Computed values

## V2WCr2 (space group Cmcm)
r²SCAN results
W magnetic moment: -0.24 μ_B

## Rh2NiSb (space group P4/mmm)
r²SCAN results
Rh magnetic moment: 0.21 μ_B
Ni magnetic moment: 0.63 μ_B

## AgTi4(PO4)6 (space group P-1)
r²SCAN results
Ag magnetic moment: 0.44 μ_B

## RuZn4 (space group I4/m)
r²SCAN results
Ru magnetic moment: 0.16 μ_B

## Tl3U3VS8 (space group R-3m)
r2SCAN+rVV10 results
U magnetic moment: 2.17 μ_B
V magnetic moment: 2.30 μ_B

## Ba2LuTcO6 (space group Fm-3m)
r²SCAN results
Tc magnetic moment: 1.14 μ_B
O magnetic moment: 0.03 μ_B